Computed values

compound & space group & theory & remark & result \\
\hline
Ba$_{2}$PBr & R$\bar{3}$m, No. 166 & PBEsol & - & volume of the conventional unit cell (hexagonal axes, 12 atoms) 434.5 Å³ \\
LaAg$_{2}$Al$_{2}$ & I4/mmm, No. 139 & LDA & - & volume of the conventional unit cell (10 atoms) 203.7 Å³ \\
CeTeF & P4/nmm & PBEsol & - & volume of the conventional unit cell 130.4 Å³; number of formula units Z 2; volume per atom 21.73 Å³ \\
CsPb & I41/acd & r²SCAN & - & volume of the conventional unit cell 3137 Å³; number of formula units Z 32 \\
YTi$_{7}$O$_{12}$ & C2/c, No. 15 & r2SCAN+U & - & volume of the conventional unit cell (Z = 4) 919.2 Å³; volume per atom 11.49 Å³ \\
MnBiRu$_{2}$O$_{6}$ & R3, No. 146 & PBEsol & - & volume of the conventional unit cell (hexagonal axes) 338.1 Å³; number of atoms in the cell 30; volume per atom 11.27 Å³ \\
SrPdH & Cmcm & r²SCAN & - & volume of the conventional unit cell (12 atoms) 218.4 Å³ \\
IrCoNi2Al4 & I4mm & r²SCAN & - & volume of the conventional unit cell (Z = 2) 194.4 Å³ \\
15R-SiC & R3m, No. 160 & PET-OMat-S (machine-learned potential) & - & volume of the conventional unit cell (hexagonal axes) 330.6 Å³; number of formula units Z 15; volume per atom 11.02 Å³ \\
SiGe$_{4}$C & Cm, No. 8 & SevenNet-l3i5 (machine-learned potential) & doubtful: it relaxed to a cell whose proportions differ from the given one's by over 8% & volume of the conventional unit cell 223.4 Å³; number of formula units Z 2 \\
La$_{3}$AuC & C2/m, No. 12 & r²SCAN & - & volume of the conventional unit cell 548.2 Å³; number of formula units Z 4 \\
Ti2SSeTe2 & P3m1 & r2SCAN+D3(BJ) & - & volume of the conventional unit cell 143.4 Å³; number of formula units Z 1 \\
Cu2ZnSiO4 & P-3m1 & SevenNet-l3i5 (machine-learned potential) & - & volume of the conventional unit cell (8 atoms) 87.52 Å³ \\
InAl$_{2}$P$_{3}$ & P3m1, No. 156 & PBEsol & - & volume of the conventional unit cell 132.1 Å³; number of formula units Z 1 \\
RuCoH3 & Cmcm & PBE & - & volume of the conventional unit cell (20 atoms) 139.0 Å³ \\
NiIn$_{2}$ & Fm$\bar{3}$m, No. 225 & MS1 & - & volume of the conventional unit cell 232.4 Å³; number of formula units Z 4; volume per atom 19.37 Å³ \\
1T-IrTe$_{2}$ & - & PBE & - & volume of the conventional unit cell 76.11 Å³; number of atoms in the cell 3 \\
CdLaYAl & F$\bar{4}$3m, No. 216 & HISS & - & volume of the conventional unit cell 434.8 Å³; number of formula units Z 4 \\
Nb$_{5}$Si$_{2}$N$_{8}$ & P$\bar{6}$m2, No. 187 & r²SCAN & - & volume of the conventional unit cell 168.8 Å³; number of atoms in the cell 15; volume per atom 11.25 Å³ \\
LiMn$_{2}$O$_{4}$ & P2/m, No. 10 & r2SCAN+U & - & volume of the conventional unit cell (7 atoms) 71.75 Å³ \\
WSb$_{2}$ & Fdd2, No. 43 & PBE & - & volume of the conventional unit cell (48 atoms) 1134 Å³ \\
In3GaTeSe2S & P1 & r2SCAN+D3(BJ) & - & volume of the conventional unit cell 468.6 Å³; number of atoms in the cell 16; volume per atom 29.29 Å³ \\
LuMn2O6 & P-31m & r²SCAN & - & volume of the conventional unit cell (Z = 1) 97.21 Å³ \\
Cu$_{2}$MnHfS$_{4}$ & Fmm2, No. 42 & PBEsol & - & volume of the conventional unit cell 618.4 Å³; number of atoms in the cell 32 \\
GaN & P$\bar{6}$m2, No. 187 & PBE & - & volume of the conventional unit cell 20.70 Å³; number of atoms in the cell 2 \\
Sr$_{2}$NiIr$_{2}$ & Immm, No. 71 & r²SCAN & - & volume of the conventional unit cell 217.9 Å³; number of atoms in the cell 10; volume per atom 21.79 Å³ \\
Sc$_{2}$TaVAl$_{2}$As$_{2}$ & Pm, No. 6 & PBEsol & - & volume of the conventional unit cell (8 atoms) 133.3 Å³; volume per atom 16.67 Å³ \\
Rh$_{2}$CoNi & C2/m, No. 12 & SevenNet-l3i5 (machine-learned potential) & - & volume of the conventional unit cell (8 atoms) 102.9 Å³ \\
Hf$_{4}$ZrSe$_{8}$Te$_{2}$ & Cm, No. 8 & rVV10 & - & volume of the conventional unit cell 810.4 Å³; number of formula units Z 2; volume per atom 27.01 Å³ \\
Sc$_{7}$ZrV$_{7}$O$_{29}$(CO$_{3}$) & Cm, No. 8 & HSE06 & - & volume of the conventional unit cell 1113 Å³; number of formula units Z 2; volume per atom 11.59 Å³ \\
CuHg2GaS4 & I-4 & HSE06 & - & volume of the conventional unit cell (16 atoms) 354.4 Å³ \\
TiSn$_{2}$As$_{4}$ & P3m1, No. 156 & r2SCAN+rVV10 & - & volume of the conventional unit cell (Z = 10) 1509 Å³ \\